First-principles data

r2SCAN run on LiBH4 phase III finished: volume of the conventional unit cell (Z = 4) = 200.2 Å³
r2SCAN run on Sc46Ta15Al47 in Fm-3m, No. 225 finished: unit cell volume = 8204 Å³, number of formula units Z = 4